r2SCAN meta-GGA gives HfNiY (space group P4/nmm, no. 129) an energy above hull of 18 meV/atom, a cohesive energy of 5.36 eV/atom, a states at Fermi level of 0.97 per eV per atom, an unenhanced Sommerfeld coefficient of 6.87 mJ/(mol K²), a density of 8.40 g/cm³ and a formation energy with spin-orbit coupling of -0.321 eV/atom.
r2SCAN meta-GGA predicts that GaPd₂Sc₂ (space group C2/c, no. 15) has an energy above hull of 50 meV/atom, a cohesive energy of 4.67 eV/atom, a states at Fermi level of 0.61 per eV per atom, an unenhanced Sommerfeld coefficient of 7.15 mJ/(mol K²) and a density of 6.94 g/cm³.
r2SCAN meta-GGA gives Ba₂Ga₆PtRh (space group R3̄m, no. 166) an energy above hull of 28 meV/atom, a cohesive energy of 3.87 eV/atom, a states at Fermi level of 0.37 per eV per atom, an unenhanced Sommerfeld coefficient of 8.6 mJ/(mol K²), a density of 7.42 g/cm³ and a formation energy with spin-orbit coupling of -0.648 eV/atom.
r2SCAN meta-GGA gives Cu₆Mg₆Y (space group Immm, no. 71) an energy above hull of 53 meV/atom, a cohesive energy of 3.00 eV/atom, a states at Fermi level of 0.43 per eV per atom, an unenhanced Sommerfeld coefficient of 13.1 mJ/(mol K²) and a density of 4.77 g/cm³.
r2SCAN meta-GGA gives Mo₂NiRh₉ (space group P1̄, no. 2) an energy above hull of 84 meV/atom, a cohesive energy of 5.51 eV/atom, a states at Fermi level of 1.04 per eV per atom, an unenhanced Sommerfeld coefficient of 29.4 mJ/(mol K²) and a density of 11.84 g/cm³.
r2SCAN meta-GGA predicts that Cr₃Ir₂N (space group P4₁32, no. 213) has an energy above hull of 173 meV/atom, a cohesive energy of 5.20 eV/atom, a states at Fermi level of 0.60 per eV per atom, an unenhanced Sommerfeld coefficient of 8.52 mJ/(mol K²), a density of 12.33 g/cm³ and a formation energy with spin-orbit coupling of -0.287 eV/atom.
r2SCAN meta-GGA predicts that La6Mg5Ag (space group Cmmm) has an energy above hull of 18 meV/atom, a cohesive energy of 3.05 eV/atom, a states at Fermi level of 0.92 per eV per atom, an unenhanced Sommerfeld coefficient of 25.9 mJ/(mol K²) and a density of 4.77 g/cm³.
r2SCAN meta-GGA predicts that Co₂GaLa₂ (space group P4/mbm, no. 127) has an energy above hull of 187 meV/atom, a cohesive energy of 4.15 eV/atom, a states at Fermi level of 0.98 per eV per atom, an unenhanced Sommerfeld coefficient of 11.50 mJ/(mol K²) and a density of 7.22 g/cm³.